In4SbP3 in Amm2, orthorhombic was studied in the study of doping limits (r2SCAN+rVV10, against HSE06's band edges), where its n-type doping limit below the conduction-band bottom equals -0.92 eV, its p-type doping limit above the valence-band top equals -0.71 eV and its lower doping limit equals -0.92 eV.